Compound  Symmetry  Case  Functional  Lowest zone-centre optic mode frequency (negative when imaginary) [1/cm]
monoclinic InAl2NSb2  Cm  at the lattice parameters of InGa2NSb2  r2SCAN  26.05
rhombohedral RaSrSTe  R3m  -  PET-MAD-S 1.6 (machine-learned potential)  59.25
tetragonal Hf2Ru  P4/mmm  at the lattice parameters of Ta2Ru  PBEsol  74.76
trigonal BaSr2ZrSn2O9  P3m1  -  MACE-MPA-0 (machine-learned potential)  -120.1
cubic lead hexafluorozirconate  Fm-3m  -  LDA  -25.71
Na2LiRhH6  P-3m1  -0.8% biaxial strain in the (0001) plane  HSE06  134.7
triclinic H3BOF4  P-1  1.5 GPa  HSE06+D3(BJ)  77.10
Hf2TiSe6  P-3m1  -  r²SCAN+D3(BJ)  18.35